Compound	Space group	Method	Result
Mg₂Zn₄Sb₃As	#8	DFT (PBEsol)	unit-cell volume 437.4 Å³; number of formula units Z 2
MnGa₂S₄	#82	hybrid DFT (HSE06)	unit cell volume (14 atoms) 312.1 Å³
Cs₂K₂OCl₂	#139	DFT (r2SCAN)	unit cell volume 465.9 Å³; number of atoms in the cell 14
Ca₂ScPt₇P₃	#119	SG4	volume of the conventional unit cell 433.7 Å³; number of formula units Z 2; volume per atom 16.68 Å³
Au3Cu	P63/mmc	EAM (force field)	unit cell volume 125.9 Å³; number of formula units Z 2
RbYPuCl6	P-31c	r2SCAN+U	unit cell volume 631.6 Å³; number of atoms in the cell 18
CrMnRu₂	#12	SevenNet-l3i5 (machine-learned potential)	volume of the conventional unit cell (8 atoms) 105.4 Å³
Ba₂ZnSeO₆	#225	MACE-MPA-0 (machine-learned potential)	cell volume V 533.7 Å³; number of atoms in the cell 40
Hf₂GeO₆	#164	SevenNet-l3i5 (machine-learned potential)	unit cell volume 93.83 Å³; number of atoms in the cell 9
HfMoSe₂Te₂	#156	vdW-DF3-opt2	cell volume (Z = 1) 149.2 Å³
GePtO₄	#65	DFT (r2SCAN)	unit-cell volume 122.2 Å³; number of formula units Z 2
Ag₂C₃S₃	#2	DFT (PBEsol)	conventional cell volume (Z = 2) 273.4 Å³
SbIr7	Fm-3m	SevenNet-0 (machine-learned potential)	unit cell volume (Z = 4) 491.0 Å³
CaMgPCl	#164	hybrid DFT (HSE06)	conventional cell volume 206.6 Å³; number of formula units Z 2
NaMgBO₃	#15	DFT (r2SCAN)	unit-cell volume (24 atoms) 237.4 Å³
monoclinic Fe₄Al₁₃	-	HSEsol	cell volume V 1461 Å³; number of formula units Z 6
WGeSi	#107	DFT (PBE)	cell volume V (6 atoms) 87.25 Å³; volume per atom 14.54 Å³
Hf₂InN	#160	DFT (r2SCAN)	unit-cell volume (hexagonal axes, 12 atoms) 201.2 Å³
RbSrAu₂Sb₂	#187	r2SCAN+rVV10	unit-cell volume (6 atoms) 185.6 Å³
AgAu₇Ga₃	#12	DFT (r2SCAN)	unit cell volume (22 atoms) 408.8 Å³
In₅GaN₃As₃	#156	DFT (r2SCAN)	volume of the unit cell 204.2 Å³; number of atoms in the cell 12
Ga₃In₂Bi₃Sb₂	#5	DFT (PBEsol)	unit-cell volume (Z = 2) 653.3 Å³
LaRhPtAl₂	#129	PET-MAD-S 1.6 (machine-learned potential)	cell volume (Z = 2) 191.8 Å³
Mg₅Sc₃	#139	DFT (PBEsol)	unit cell volume (16 atoms) 358.6 Å³